* Cu₄AgNi (101̄0) (space group No. 164), 4.5 Å film: PBEsol+DMFT electronic heat capacity coefficient 11.994 mJ/(mol K²)
* AuNiZr₂ (space group No. 26): PBEsol+DMFT electronic heat capacity coefficient 10.712 mJ/(mol K²)
* VSn4Se10 (space group P-3m1): PBEsol+DMFT electronic heat capacity coefficient 71.55 mJ/(mol K²)
* FeB-type TiSi (space group Pnma), +0.5% biaxial strain in the (001) plane: PBEsol+DMFT electronic heat capacity coefficient 1.306 mJ/(mol K²)
* V2Se (space group P4/nmm), on the lattice of V2Te: PBEsol+DMFT electronic heat capacity coefficient 7.641 mJ/(mol K²)
* Pt₂VTa (space group No. 123): PBEsol+DMFT electronic heat capacity coefficient 8.080 mJ/(mol K²)
* RhVSb (space group No. 216), at 2.5 GPa: PBEsol+DMFT electronic heat capacity coefficient 26.868 mJ/(mol K²)
* CoFeB (space group No. 46): PBEsol+DMFT electronic heat capacity coefficient 38.22 mJ/(mol K²)